Simulation summary

Compound & Symmetry & Theory & Cell volume V (Z = 2) [Å³] \\
\hline
Au6PtIn & I4/mmm, No. 139 & MACE-MPA-0 (machine-learned potential) & 290.0 \\